Calculated properties

double perovskite MgLa2GeO6, temperature: 300
functional: Boltzmann equation in PBEsol
directionally averaged lattice thermal conductivity κl at 300 K from the phonon BTE with PBEsol force constants: 2.04 W/m·K
PBEsol Boltzmann-transport lattice thermal conductivity κl along the lowest-κ direction at 300 K: 1.80 W/m·K
κL,max/κL,min at 300 K from the PBEsol phonon BTE: 1.40
mean relative phonon linewidth at 300 K (BTE, PBEsol): 3.96 %
relative contribution of phonon coherences to the lattice thermal conductivity at 300 K (BTE, PBEsol): 20.60 %